{"compound": "a-Ta21.6Ga8.2Bi1.6O68.7", "method": "r²SCAN+rVV10", "remark": "a learned potential made the glass", "Cahill-Pohl minimum thermal conductivity at 300 K [W/(m K)]": 0.77, "Cahill-Pohl minimum thermal conductivity at high temperature [W/(m K)]": 0.83, "longitudinal speed of sound [km/s]": 4.11, "transverse speed of sound [km/s]": 2.20}
{"compound": "BBa2GePt6", "space_group": "No. 166", "method": "r²SCAN", "absorption of a small sphere in water (400 to 700 nm) [μm²/μm³]": 19, "absorption of a small sphere in water (700 to 1350 nm) [μm²/μm³]": 5.0}
{"compound": "C8H23AgN2O5", "space_group": "P-1", "method": "r²SCAN+rVV10", "formation energy [eV per atom]": -0.47}
{"compound": "In3Yb", "system": "slab cut parallel to the (111) plane, approx. thickness 8 Å, Pb instead of the outermost In", "method": "r²SCAN", "remark": "doubtful", "density of states within about 0.2 eV of the Fermi level [states/eV per atom]": 1.023}
{"compound": "C12H14N2NiO8", "space_group": "P-1", "method": "r²SCAN+rVV10", "hole mass (at 10° from [01−1]) [m_e]": 10, "hole mass (at 12° from [011]) [m_e]": 14}
{"compound": "Sr6YAl(BO3)6", "space_group": "R-3", "method": "r²SCAN", "highest mode slope [cm-1/GPa]": 6.5, "highest mode Gruneisen parameter": 0.44, "least Gruneisen parameter of modes from 50 cm-1": -0.07, "bulk modulus [GPa]": 91}
{"compound": "BaO3Zn2", "space_group": "No. 71", "system": "Zn_i, growth conditions giving the lowest defect formation energy", "method": "r²SCAN with HSE06 band edges", "formation energy with Fermi level at valence band top (charge 0) [eV]": 5.18}
{"compound": "pyrochlore O7Pt2Y2", "system": "temperature: 300, grain: 20, mass of: Pt, mass: 54.9", "method": "Boltzmann equation in r²SCAN, with Pt's mass set to 54.9", "mean lattice thermal conductivity at 300 K by the Boltzmann equation in r2SCAN, with one element's mass changed [W/(m K)]": 17.42, "lattice thermal conductivity in its best direction at 300 K by the Boltzmann equation in r2SCAN, with one element's mass changed [W/(m K)]": 17.42, "lattice thermal conductivity in its worst direction at 300 K by the Boltzmann equation in r2SCAN, with one element's mass changed [W/(m K)]": 17.42, "ratio of the best direction's lattice thermal conductivity to the worst's at 300 K by the Boltzmann equation in r2SCAN, with one element's mass changed": 1.00, "mean lattice thermal conductivity with one isotope of each element at 300 K by the Boltzmann equation in r2SCAN, with one element's mass changed [W/(m K)]": 17.47, "mean width of the phonons, as a share of their frequency, at 300 K by the Boltzmann equation in r2SCAN, with one element's mass changed [%]": 1.31}
{"compound": "Cu5Ti", "space_group": "No. 216", "method": "r²SCAN", "formation energy [eV per atom]": -0.02}
{"compound": "Gd2NiAl4Si2", "space_group": "I4/mmm", "method": "r²SCAN", "net magnetic moment [μB per atom]": 1.61}
{"compound": "IrSi3V12", "space_group": "No. 47", "method": "r²SCAN", "mean Bader basin volume (V) [Å³]": 11.0, "mean Bader basin volume (Ir) [Å³]": 21.8, "mean Bader basin volume (Si) [Å³]": 17.7}
{"compound": "PdRuTi4", "space_group": "No. 123", "system": "under biaxial strain of -3% in the (001) plane, other dimensions fixed", "method": "PET-MAD-S 1.6 (machine-learned potential)", "energy relative to the unstrained cell [meV/atom]": 27.17, "mean in-plane stress, positive in tension [GPa]": -9.712}
{"compound": "P6_3/mmc C(0001)/Pnna GeAsSe(001) interface", "method": "r²SCAN+rVV10", "shortest distance across [Å]": 3.29, "interface dipole [eV]": -0.168}
{"compound": "stannous oxide", "space_group": "No. 87", "system": "+2.4% isotropic strain within the (100) plane", "measured": "unstrained SnO (tetragonal, P4/nmm): density = 6.446 g/cm³", "method": "r²SCAN+rVV10", "lattice constant c [Å]": 3.338, "density [g/cm³]": 5.174, "mean distance to the nearest neighbour [Å]": 2.101, "shortest distance from O to its first shell of neighbours [Å]": 2.099, "longest distance from O to its first shell of neighbours [Å]": 2.141, "strain normal to the (100) plane [%]": -3.001}
{"compound": "Ir3Tm5", "space_group": "No. 193", "method": "r²SCAN", "mean Bader basin volume (Tm) [Å³]": 16.5, "mean Bader basin volume (Ir) [Å³]": 31.1}
{"compound": "cubic indium sesquioxide", "system": "Al_In-Si_In", "method": "PBE0", "binding energy (positive if they attract) (Al_In(+1) + Si_In(+1) → Al_In–Si_In(+2)) [eV]": 0.54, "binding energy (positive if they attract) (Al_In(0) + Si_In(+1) → Al_In–Si_In(+1)) [eV]": 0.19}